First-principles data

Within r²SCAN, Mg3Zn11 [No. 71] is found to have a unit cell volume of 443.8 Å³ and a number of formula units Z of 2.
CoFe [No. 166] was studied in EAM (force field), where its unit cell volume (hexagonal axes) equals 67.76 Å³ and its number of formula units Z equals 3.
NiFe [No. 166] was studied in EAM (force field), where its volume of the conventional unit cell (hexagonal axes, 6 atoms) equals 67.43 Å³.
Sc2Ni5B4 [No. 12] was studied in r²SCAN, where its unit cell volume (22 atoms) equals 238.5 Å³ and its volume per atom equals 10.84 Å³.
Within MACE-MPA-0 (machine-learned potential), rutile TiO2 [P42/mnm] is found to have a unit-cell volume (Z = 2) of 64.08 Å³.
HfCo4Zn2Ge [P4/mmm] was studied in r²SCAN, where its unit cell volume (8 atoms) equals 98.10 Å³.
La2GaFeO6 [No. 148] was studied in PET-OMat-S (machine-learned potential) (remark: not the ground state), where its cell volume (hexagonal axes) equals 370.5 Å³ and its number of formula units Z equals 3.
La6CoNiAg2 [No. 148] was studied in r²SCAN, where its conventional cell volume (hexagonal axes, 30 atoms) equals 891.9 Å³.
Within SevenNet-0 (machine-learned potential), Sr2ZrTaO6 [I4/m] is found to have a unit cell volume of 278.5 Å³ and a number of atoms in the cell of 20.
ZrNbCSi [R3m] was studied in PBE, where its cell volume (hexagonal axes) equals 182.0 Å³, its number of formula units Z equals 3 and its volume per atom equals 15.17 Å³.
Within PBEsol, In2GaP3 [No. 146] is found to have a volume of the conventional unit cell (hexagonal axes) of 846.8 Å³ and a number of atoms in the cell of 36.
Be4MnSe5 [I-4] was studied in r²SCAN, where its unit cell volume equals 373.0 Å³ and its number of formula units Z equals 2.